According to r2SCAN meta-GGA, RhPt3Al2 in Pmc21, orthorhombic has an energy above hull of 10 meV/atom, a cohesive energy of 5.81 eV/atom, a states at Fermi level of 0.41 per eV per atom, an unenhanced Sommerfeld coefficient of 5.82 mJ/(mol K²), a density of 14.35 g/cm³ and a formation energy with spin-orbit coupling of -0.843 eV/atom.
At the r2SCAN meta-GGA level, Cu2NiAlS4 in C2, monoclinic shows an energy above hull of 32 meV/atom, a cohesive energy of 4.13 eV/atom, a states at Fermi level of 0.40 per eV per atom, an unenhanced Sommerfeld coefficient of 7.52 mJ/(mol K²) and a density of 3.97 g/cm³.
At the r2SCAN+rVV10 level, AgMgSnSe4 in Imma, orthorhombic shows an energy above hull of 98 meV/atom, a cohesive energy of 3.30 eV/atom, a states at Fermi level of 0.35 per eV per atom, an unenhanced Sommerfeld coefficient of 5.74 mJ/(mol K²), a density of 5.65 g/cm³ and a formation energy with spin-orbit coupling of -0.543 eV/atom.
At the r2SCAN meta-GGA level, CaMg2Zn2In2 in R-3m shows an energy above hull of 77 meV/atom, a cohesive energy of 2.14 eV/atom, a states at Fermi level of 0.29 per eV per atom, an unenhanced Sommerfeld coefficient of 4.76 mJ/(mol K²) and a density of 4.65 g/cm³.
According to r2SCAN meta-GGA, CrFe4Rh5 in P4/mmm has an energy above hull of 28 meV/atom, a cohesive energy of 5.13 eV/atom, a states at Fermi level of 0.70 per eV per atom, an unenhanced Sommerfeld coefficient of 16.4 mJ/(mol K²) and a density of 9.71 g/cm³.
According to r2SCAN+rVV10, TaP2Se6 in R3, rhombohedral has an energy above hull of 54 meV/atom, a cohesive energy of 3.84 eV/atom, a states at Fermi level of 0.37 per eV per atom, an unenhanced Sommerfeld coefficient of 7.92 mJ/(mol K²), a density of 5.32 g/cm³ and a formation energy with spin-orbit coupling of -0.323 eV/atom.
According to r2SCAN meta-GGA, TiPt3Al2 in Pmmm, orthorhombic has an energy above hull of 51 meV/atom, a cohesive energy of 5.84 eV/atom, a states at Fermi level of 0.41 per eV per atom, an unenhanced Sommerfeld coefficient of 5.76 mJ/(mol K²), a density of 12.84 g/cm³ and a formation energy with spin-orbit coupling of -0.998 eV/atom.
According to r2SCAN meta-GGA, Ba4AgIn in C2/c, monoclinic has an energy above hull of 59 meV/atom, a cohesive energy of 2.50 eV/atom, a states at Fermi level of 0.86 per eV per atom, an unenhanced Sommerfeld coefficient of 12.18 mJ/(mol K²) and a density of 4.51 g/cm³.